[r²SCAN+rVV10] film of AuSn(101̄0) on Sr₃Ti₂O₇(001): shortest distance across = 2.10 Å, interface dipole = 2.64 eV